1. orthorhombic CuInSTe in #24: PBEsol average volume per atom 24.9 A^3/atom
2. trigonal Hf2NiCu3AlGa in #156: PBEsol average volume per atom 14.6 A^3/atom
3. tetragonal HfRh4Zn2Al in #123: LDA average volume per atom 13.6 A^3/atom
4. tetragonal Hf4PdAg in #123: r²SCAN average volume per atom 19.9 A^3/atom
5. rhombohedral In5GaNP4As in #146: LC-ωPBE average volume per atom 22.1 A^3/atom
6. rhombohedral RhTi3Se6 in #148: r²SCAN average volume per atom 19.9 A^3/atom
7. rhombohedral BaHfBi2 in #166: r2SCAN+rVV10 average volume per atom 33.6 A^3/atom
8. monoclinic Ac2MgSnO6 in #14: r²SCAN average volume per atom 13.5 A^3/atom
9. orthorhombic Rb3I2Br in #71: r2SCAN+rVV10 average volume per atom 45.8 A^3/atom
10. trigonal Ba2TeI2 in #164: r2SCAN+rVV10 average volume per atom 47.3 A^3/atom
11. hexagonal Pa2Si in #180: r²SCAN average volume per atom 22.4 A^3/atom
12. hexagonal Cu3Zn in #194: PET-MAD-S 1.6 (machine-learned potential) average volume per atom 11.9 A^3/atom
13. tetragonal Mo5Pd in #123: PET-OMAD-S (machine-learned potential) average volume per atom 15.3 A^3/atom
14. Ti2Rh3Zn2 in C2/m: r²SCAN average volume per atom 14.4 A^3/atom
15. Mg6AuIn in P-6m2: r²SCAN average volume per atom 20.4 A^3/atom
16. trigonal BaAs2O6 in #162: r²SCAN average volume per atom 13.6 A^3/atom